DFT results

Cs2 In1 Sb2 (Pnma) was studied in hybrid DFT (HSE06), where its calculated band gap E_g equals 1.3 eV.